DFT results

Task: estimate the an optimally tuned hybrid with spin-orbit coupling result for MgAg2GeO4 in I-4.
Answer: theoretical band gap 3.46 eV

Q: What does r²SCAN give for Sn3Ag5 in Cmcm?
A: The electrons per atom (filled shells, Ag 4d) is 9.8, the band centre from the Fermi level (filled shells, Ag 4d) is -5.11 eV, the electrons per atom (filled shells, Sn 5s) is 1.7, the band centre from the Fermi level (filled shells, Sn 5s) is -6.98 eV, the electrons per atom (filled shells, Sn 5p) is 2.8 and the band centre from the Fermi level (filled shells, Sn 5p) is -3.09 eV.